[SevenNet-0 (machine-learned potential)] β-cobalt: unit-cell volume = 43.70 Å³, number of atoms in the cell = 4
[r2SCAN+rVV10] Al1 As1 Ni1 Se1 in P3m1, #156: unit-cell volume (20 atoms) = 373.4 Å³
[LAK] HfZr2NbSi4 in Pmm2: volume of the conventional unit cell = 143.7 Å³, number of atoms in the cell = 8
[PBEsol] Lu2 Nb1 O8 Ta1 in Immm, #71: unit cell volume = 305.3 Å³, number of formula units Z = 2
[PBEsol] Hf1 Mn2 V1 in Fm-3m, #225: unit cell volume = 212.1 Å³, number of atoms in the cell = 16
[r2SCAN+rVV10] BiTe2 in P4/nmm: volume of the unit cell = 187.3 Å³, number of atoms in the cell = 6, volume per atom = 31.21 Å³
[PBE] In1 La2 Mn2 in P4/mbm, #127: unit-cell volume (Z = 2) = 248.4 Å³
[r²SCAN] Ge1 Na1 O5 Rb1 Ti1 in Cmme, #67: unit cell volume (36 atoms) = 526.7 Å³
[r²SCAN] Au1 Ni3 Sn2 in P3m1, #156: conventional cell volume (Z = 2) = 198.6 Å³
[r²SCAN] Al2 Ni1 Rh1 in P4/mmm, #123: volume of the unit cell (4 atoms) = 50.11 Å³
[HISS] Ge1 H6 Rb2 Si1 in Pm, #6: unit cell volume = 187.3 Å³, number of formula units Z = 1
[r2SCAN+D3(BJ)] Hf3 Se8 Sn1 in R-3m, #166: volume of the unit cell (hexagonal axes, 36 atoms) = 935.4 Å³
[r2SCAN+D3(BJ)-ATM] Ca1 Li2 Na2 P2 in R-3m, #166: unit cell volume (hexagonal axes) = 400.3 Å³, number of atoms in the cell = 21
[r²SCAN] C3 Ge2 in Imma, #74: conventional cell volume (20 atoms) = 238.2 Å³
[r²SCAN] Cu1 N1 Zr3 in Pmmm, #47: conventional cell volume (Z = 1) = 86.00 Å³
[HSE06] BaTa2O6 (barium metatantalate) in Pbam, #55: volume of the conventional unit cell (18 atoms) = 249.5 Å³, volume per atom = 13.86 Å³
[PBE] CdHfO3 (cadmium hafnate) in R3c, #161: unit cell volume (hexagonal axes, Z = 6) = 393.7 Å³
[PBEsol] Ca1 O12 Pb4 Ru2 Sr1 in P-1, #2: cell volume V = 278.1 Å³, number of formula units Z = 1
[rigid-ion Morse (force field)] tetragonal BaTiO3 in P4mm (remark: doubtful): unit cell volume = 64.12 Å³, number of formula units Z = 1
[r²SCAN] Ba3SrRh4Co4Sn8 in I4mm: cell volume V (40 atoms) = 881.7 Å³, volume per atom = 22.04 Å³
[SevenNet-0 (machine-learned potential)] As2 Nb1 O8 Ta1 in Pm, #6: volume of the conventional unit cell = 168.2 Å³, number of formula units Z = 1
[r²SCAN] Cs2 H6 K1 Lu1 in Fm-3m, #225: cell volume V = 856.4 Å³, number of formula units Z = 4, volume per atom = 21.41 Å³
[HSE06] Ge1 Hf2 O8 Si1 in I-4, #82: volume of the unit cell = 240.2 Å³, number of formula units Z = 2, volume per atom = 10.01 Å³
[PBEsol] Zr6Ge2N in P-31m: unit cell volume (9 atoms) = 178.7 Å³